Calculated properties

CsPPt (P2$_1$/c) by DFT (r2SCAN) -> net moment per formula unit 0.00 μB
lutetium sesquioxide (Lu$_2$O$_3$) (R$\bar{3}$) by DFT (r2SCAN) -> total magnetic moment 0.00 μB/formula unit
MgVS2 (C2/m) by hybrid DFT (HSE06) -> total magnetic moment 0.00 μB per formula unit
AgCrSe2 (R-3m) by DFT (r2SCAN) -> total spin moment 0.00 μB per formula unit
BaK$_2$O$_{12}$Pu$_3$ (P$\bar{1}$) by DFT (r2SCAN) -> magnetic moment per formula unit 2.00 μB
EuOs$_4$Sb$_{12}$ (Im$\bar{3}$) by DFT (r2SCAN) -> magnetic moment per formula unit 5.79 μB
Au$_3$YZn$_2$ (P$\bar{3}$m1) by DFT-PBEsol -> magnetic moment per formula unit 0.00 μB
Al$_2$Rh$_2$Ru$_2$TiZr (R3m) by hybrid DFT (HSE06) -> total magnetic moment per formula unit 0.00 μB
CoGa$_3$La$_6$ (P2$_1$/c) by DFT (r2SCAN) -> net magnetic moment 0.00 μB per formula unit
SiTi$_2$ (I4/mcm) by DFT-PBEsol -> total magnetic moment 0.00 μB/formula unit
MnAuF9 (P-3) by r2SCAN+rVV10 (remark: the magnetic order is undecided) -> total magnetic moment 0.00 μB per formula unit
Cd$_2$Cl$_2$Cs$_3$F$_5$ (I4/mmm) by DFT-PBEsol -> total magnetic moment 0.00 μB per formula unit